DFT results

Crystal	Symmetry	Functional	Remark	Result
La3Au3Bi4	I-43d, cubic	r2SCAN+rVV10 with HSE06 band edges	-	p-type limit of EF − EV -0.37 eV; EC − EF at the n-type dopability limit -0.31 eV
LiSbF6	R-3	r2SCAN with HSE06 band edges	only lower bounds	p-type limit of EF − EV 0.73 eV
Ba2HfO4	I4/mmm, tetragonal	r2SCAN with HSE06 band edges	-	p-type limit of EF − EV 0.69 eV; EC − EF at the n-type dopability limit -0.28 eV
TiGeO4	Cmmm, orthorhombic	r2SCAN with HSE06 band edges	only lower bounds	p-type limit of EF − EV 0.99 eV; EC − EF at the n-type dopability limit -0.61 eV